DFT results

NbNi3 [I4/mmm], on the lattice of NbGa3
functional: DFT (LDA)
near-Fermi-level density of states (DOS, window half-width ≈ 0.2 eV): 0.622 states/eV per atom
average electron speed at the Fermi level: 3.204 10⁵ m/s
largest single-site spin moment (m_max): 0.000 μB

LuCsO₂ [Ima2, orthorhombic]
functional: hybrid DFT (HSE06)
calculated band gap: 4.59 eV

VNa₃F₆ [C2/m, monoclinic]
functional: r²SCAN+U
E_form: -3.11 eV per atom

Sc₂AlN₃ [C2/m, monoclinic], C2/m order with 50% unlike pairs
functional: DFT (r2SCAN)
V/N: 10.5 Å3/atom